With r2SCAN meta-GGA, we obtain for MnFeNi6 (Fm-3m) (elements: Fe and Mn) an energy of the cheapest swap of Fe and Mn of -0.03 eV.